Calculated properties

At the DFT (r2SCAN) level, AgIn4F12 in I4/mmm shows an energy above the hull (EAH) of 115 meV atom⁻¹, an energy of cohesion of 3.88 eV atom⁻¹, a DOS at the Fermi level of 0.08 per eV per atom, a band-structure Sommerfeld coefficient γ_band of 3.1 mJ/(mol K²) and a mass density of 4.72 g/cm^3.

At the DFT (r2SCAN) level, YSc4In15 in P4/mmm shows an energy above the hull (EAH) of 1 meV atom⁻¹, an energy of cohesion of 3.23 eV atom⁻¹, a DOS at the Fermi level of 0.46 per eV per atom, a band-structure Sommerfeld coefficient γ_band of 21.4 mJ/(mol K²) and a mass density of 7.17 g/cm^3.

At the r2SCAN+rVV10 level, La8GeTe4S3 in R-3m shows an energy above the hull (EAH) of 15 meV atom⁻¹, an energy of cohesion of 5.57 eV atom⁻¹, a DOS at the Fermi level of 0.47 per eV per atom, a band-structure Sommerfeld coefficient γ_band of 17.8 mJ/(mol K²), a mass density of 6.18 g/cm^3 and a DFT+SOC formation energy of -1.996 eV atom⁻¹.

At the r2SCAN+U level, LaCoRuO6 in P312 shows an energy above the hull (EAH) of 39 meV atom⁻¹, a DOS at the Fermi level of 0.42 per eV per atom, a band-structure Sommerfeld coefficient γ_band of 8.82 mJ/(mol K²) and a mass density of 5.81 g/cm^3.

According to DFT (r2SCAN), BaAlV2O8 in P-3m1 has an energy above the hull (EAH) of 92 meV atom⁻¹, an energy of cohesion of 5.88 eV atom⁻¹, a DOS at the Fermi level of 0.41 per eV per atom, a band-structure Sommerfeld coefficient γ_band of 11.6 mJ/(mol K²) and a mass density of 3.64 g/cm^3.

At the DFT (r2SCAN) level, MgZr2Mn in P4/mmm shows an energy above the hull (EAH) of 67 meV atom⁻¹, an energy of cohesion of 4.09 eV atom⁻¹, a DOS at the Fermi level of 0.67 per eV per atom, a band-structure Sommerfeld coefficient γ_band of 6.28 mJ/(mol K²) and a mass density of 5.19 g/cm^3.

According to DFT (r2SCAN), Sc4Co2In5 in P2/m has an energy above the hull (EAH) of 0.0 meV atom⁻¹, an energy of cohesion of 3.85 eV atom⁻¹, a DOS at the Fermi level of 0.42 per eV per atom, a band-structure Sommerfeld coefficient γ_band of 10.8 mJ/(mol K²) and a mass density of 6.45 g/cm^3.

According to DFT (r2SCAN), Mg9Ag11Al4 in Cmmm has an energy above the hull (EAH) of 52 meV atom⁻¹, an energy of cohesion of 2.68 eV atom⁻¹, a DOS at the Fermi level of 0.26 per eV per atom, a band-structure Sommerfeld coefficient γ_band of 14.6 mJ/(mol K²) and a mass density of 5.87 g/cm^3.